Simulation summary

Within r2SCAN meta-GGA, CaHfN2 (P63/mmc) is found to have a net magnetic moment of 0.00 μB/formula unit.

Within optB86b-vdW, TiCrN2 (P4/mmm) (remark: other calculations of this phase find no net moment) is found to have a net magnetic moment of 2.40 μB/formula unit.

CrFeP2 (Pmn21) was studied in r2SCAN meta-GGA, where its net magnetic moment equals 3.2 μB/formula unit.

Within DFT (PBEsol), EuAu5 (P6/mmm) is found to have a net magnetic moment of 6.97 μB/formula unit.

Within r²SCAN+rVV10, MgHg2Se2S (Cmc21) is found to have a net magnetic moment of 0.00 μB/formula unit.

NaCu4S3 (R-3m) was studied in r2SCAN meta-GGA, where its net magnetic moment equals 0.00 μB/formula unit.

Within DFT (PBEsol), VO2 (I4/mmm) (remark: other calculations of this phase find no net moment) is found to have a net magnetic moment of 0.96 μB/formula unit.

CrCl3 (R-3c) was studied in DFT-LDA, where its net magnetic moment equals 0.00 μB/formula unit.

Heusler Ni2TiAl was studied in r2SCAN meta-GGA, where its net magnetic moment equals 0.00 μB/formula unit.

Within rVV10, Ge2NiCl6 (P-3) (remark: another spin order may be lower) is found to have a net magnetic moment of 2.00 μB/formula unit.

Within r²SCAN+rVV10, K2TiS3 (Imm2) is found to have a net magnetic moment of 0.00 μB/formula unit.

Within r2SCAN meta-GGA, TiFeNiSn (F-43m) is found to have a net magnetic moment of 0.00 μB/formula unit.

Within r²SCAN+rVV10, Ba2Cu (P-3m1) is found to have a net magnetic moment of 0.14 μB/formula unit.

YV4P2 (P42/mnm) was studied in r2SCAN meta-GGA (remark: the magnetic order is undecided), where its net magnetic moment equals 0.00 μB/formula unit.

Within r2SCAN meta-GGA, CsTl3F4 (P63mc) is found to have a net magnetic moment of 0.00 μB/formula unit.

TaIrB (Pnma) was studied in r2SCAN meta-GGA, where its net magnetic moment equals 0.00 μB/formula unit.

LiIrSn4 (I4/mcm) was studied in r²SCAN+rVV10, where its net magnetic moment equals 0.00 μB/formula unit.

MoTe2O7 (P21/c) was studied in r2SCAN meta-GGA, where its net magnetic moment equals 0.00 μB/formula unit.

Tl2In2SiS6 (I4/mcm) was studied in r²SCAN+rVV10, where its net magnetic moment equals 0.00 μB/formula unit.

Mg2IrPt (Fm-3m) was studied in DFT (PBEsol), where its net magnetic moment equals 0.00 μB/formula unit.

Zn2MoSiN4 (Pc) was studied in r2SCAN meta-GGA, where its net magnetic moment equals 0.00 μB/formula unit.

Within HSE06 hybrid DFT, BaLa2ZnS5 (I4/mcm) is found to have a net magnetic moment of 0.00 μB/formula unit.

Within AM05+U, AuCrO2 (C2/m) is found to have a net magnetic moment of 0.00 μB/formula unit.

Within DFT (PBE), CrSeCl (F-43m) is found to have a net magnetic moment of 0.00 μB/formula unit.

K2NaV3O9 (Pm) was studied in r2SCAN meta-GGA, where its net magnetic moment equals 0.00 μB/formula unit.

Within r²SCANh, Ac2TiO2N2 (Imm2) is found to have a net magnetic moment of 0.00 μB/formula unit.

Within r²SCAN+U, Ca2CuRuO6 (C2) is found to have a net magnetic moment of 1.0 μB/formula unit.

tetragonal Mn2B (I4/mcm) was studied in vdW-DF2 (remark: in its own antiferromagnetic order), where its net magnetic moment equals 0.00 μB/formula unit.

Within r2SCAN meta-GGA, CaSn3Te4 (Pm-3m) is found to have a net magnetic moment of 0.00 μB/formula unit.

Within PBE+U, AgCuV2O4 (Cm) (remark: another spin order may be lower) is found to have a net magnetic moment of 4.0 μB/formula unit.

Within r2SCAN meta-GGA, LiMgNiIn (F-43m) is found to have a net magnetic moment of 0.00 μB/formula unit.

V2CrB6 (P6/mmm) was studied in HSE06 hybrid DFT, where its net magnetic moment equals 1.38 μB/formula unit.